Calculated properties

Formula	Space group	Theory	Result
Se	Cmme, no. 67	r2SCAN+rVV10	volume of the unit cell 235.8 Å³; number of atoms in the cell 8
strontium copper oxide Sr2Cu3O5	Immm, no. 71	rev-vdW-DF2	volume of the unit cell (20 atoms) 283.0 Å³; volume per atom 14.15 Å³